r2SCAN+U+rVV10 gives TiCl2F (space group Immm, orthorhombic) an exfoliation energy of 12.6 meV/Å^2, an E_exfol/atom of 43 meV/atom, a single-layer ionization energy (IE) of 6.79 eV and an electron affinity of the monolayer of 5.04 eV. r2SCAN+rVV10 predicts that MgMo6Te6 (space group C2/m, monoclinic) has an exfoliation energy of 20.9 meV/Å^2, an E_exfol/atom of 66 meV/atom, a density of states D(EF) of the free-standing layer of 0.16 per eV per atom, a valence–conduction band overlap in the monolayer of 0.17 eV and a work function of the layer of 4.44 eV. r2SCAN+rVV10 predicts that MnS2 (space group C2/m, monoclinic) has an exfoliation energy of 19.1 meV/Å^2, an E_exfol/atom of 61 meV/atom, an exfoliation energy for a more favorable stacking order of 19.5 meV/Å^2, a single-layer ionization energy (IE) of 5.95 eV and an electron affinity of the monolayer of 5.32 eV. r2SCAN+rVV10 gives Ba2N (space group R-3m) an exfoliation energy of 49.5 meV/Å^2, an E_exfol/atom of 226 meV/atom, a density of states D(EF) of the free-standing layer of 1.04 per eV per atom, a work function of the layer of 3.23 eV and a layer thickness between outermost atomic planes of 3.00 Å. r2SCAN+rVV10 predicts that Ta3S4 (space group P3m1) has an exfoliation energy of 26.2 meV/Å^2 and an exfoliation energy excluding the vdW contribution of 1 meV/Å^2. r2SCAN+rVV10 gives Ba6Ag2Zn (space group Fmmm, orthorhombic) an exfoliation energy of 46.4 meV/Å^2, an E_exfol/atom of 260 meV/atom, a density of states D(EF) of the free-standing layer of 0.86 per eV per atom, a work function of the layer of 2.87 eV and a net magnetic moment of the monolayer of 2.45 μB per formula unit. r2SCAN+rVV10 predicts that NiPtBi (space group P-3m1, trigonal) has an exfoliation energy of 40.9 meV/Å^2, an E_exfol/atom of 96 meV/atom, a density of states D(EF) of the free-standing layer of 0.46 per eV per atom, a work function of the layer of 3.92 eV and a net magnetic moment of the monolayer of 0.31 μB per formula unit. r2SCAN+rVV10 gives SnGe2I6 (space group C2/m, monoclinic) an exfoliation energy of 12.5 meV/Å^2, an E_exfol/atom of 67 meV/atom and an exfoliation energy for a more favorable stacking order of 13.0 meV/Å^2.